Calculations on AlInO<sub>3</sub> (C2/m) with MACE-MPA-0 (machine-learned potential) yield a volume of the conventional unit cell (Z = 4) of 224.9 Å³.
Calculations on Ta<sub>2</sub>ZnTiLa<sub>2</sub>O<sub>2</sub> (P-4m2) with hybrid DFT (HSE06) yield a volume of the conventional unit cell (Z = 1) of 171.0 Å³.
Calculations on In<sub>3</sub>Ni<sub>2</sub> (P-3m1) with DFT (r2SCAN) yield a volume of the conventional unit cell (5 atoms) of 88.00 Å³ and a volume per atom of 17.60 Å³.
With SevenNet-l3i5 (machine-learned potential), we obtain for CuRuCaSrO<sub>6</sub> (R3) a volume of the conventional unit cell (hexagonal axes) of 366.6 Å³ and a number of atoms in the cell of 30.
Calculations on Nb2Al3 (C2/m) with DFT (r2SCAN) yield a volume of the conventional unit cell of 165.3 Å³ and a number of formula units Z of 2.
With DFT (LDA), we obtain for Zn4N2BrI (R-3m) a volume of the conventional unit cell (hexagonal axes) of 354.1 Å³ and a number of formula units Z of 3.
With r2SCAN+rVV10, we obtain for SnHf<sub>2</sub>N<sub>3</sub> (R-3m) a volume of the conventional unit cell (hexagonal axes, Z = 3) of 257.9 Å³ and a volume per atom of 14.33 Å³.
Calculations on FeMnNbSc (P4<sub>2</sub>/mmc) with PET-OMat-S (machine-learned potential) yield a volume of the conventional unit cell of 117.5 Å³ and a number of atoms in the cell of 8.
With DFT (r2SCAN), we obtain for KAlSe2 (I4/mcm) a volume of the conventional unit cell of 419.0 Å³, a number of formula units Z of 4 and a volume per atom of 26.19 Å³.
Calculations on ZnSrBaAs<sub>2</sub> (P3m1) with PET-MAD-S 1.6 (machine-learned potential) yield a volume of the conventional unit cell (Z = 1) of 146.9 Å³.
With DFT (r2SCAN), we obtain for NiLaO<sub>3</sub> (P4/mbm) a volume of the conventional unit cell of 112.1 Å³, a number of formula units Z of 2 and a volume per atom of 11.21 Å³.
With DFT (r2SCAN), we obtain for LuSF (R-3m) a volume of the conventional unit cell (hexagonal axes, Z = 6) of 330.1 Å³.
Calculations on HfSiO<sub>4</sub> (Ima2) with DFT (PBE) yield a volume of the conventional unit cell (24 atoms) of 614.5 Å³.
With r2SCAN+rVV10, we obtain for Pt<sub>2</sub>Rh (I4/mmm) a volume of the conventional unit cell of 88.50 Å³, a number of atoms in the cell of 6 and a volume per atom of 14.75 Å³.
Calculations on Ni<sub>4</sub>ScB (P6/mmm) with DFT (r2SCAN) yield a volume of the conventional unit cell of 137.2 Å³, a number of formula units Z of 2 and a volume per atom of 11.43 Å³.
With r2SCAN0, we obtain for AlGa<sub>4</sub>BP<sub>6</sub> (P3m1) a volume of the conventional unit cell of 223.7 Å³ and a number of atoms in the cell of 12.
With N12, we obtain for ordered HgS0.25Se0.25Te0.5 (I-4, #82) a volume of the conventional unit cell (16 atoms) of 500.9 Å³ and a volume per atom of 31.31 Å³.
Calculations on Pt<sub>2</sub>Mo<sub>2</sub>TiTa<sub>3</sub> (I4mm) with EAM (force field) yield a volume of the conventional unit cell of 270.8 Å³, a number of formula units Z of 2 and a volume per atom of 16.93 Å³.
With PET-OMat-S (machine-learned potential), we obtain for Cu<sub>3</sub>TiZr<sub>2</sub> (P4/mmm) a volume of the conventional unit cell (6 atoms) of 98.40 Å³.
Calculations on CuNiHf<sub>4</sub> (P4/mmm) with DFT (r2SCAN) yield a volume of the conventional unit cell of 108.8 Å³, a number of formula units Z of 1 and a volume per atom of 18.14 Å³.
With HSE06+D3, we obtain for AlGeSe (R-3m) a volume of the conventional unit cell (hexagonal axes, 18 atoms) of 420.3 Å³ and a volume per atom of 23.35 Å³.
With r2SCAN+U, we obtain for CoNi<sub>3</sub>O<sub>4</sub> (Pm-3m) a volume of the conventional unit cell (8 atoms) of 74.24 Å³.
With DFT (r2SCAN), we obtain for AgCo<sub>2</sub>Zr (Fm-3m) a volume of the conventional unit cell (16 atoms) of 244.3 Å³.
Calculations on FeNiTe<sub>2</sub> (P-3m1) with DFT (r2SCAN) yield a volume of the conventional unit cell (4 atoms) of 80.72 Å³ and a volume per atom of 20.18 Å³.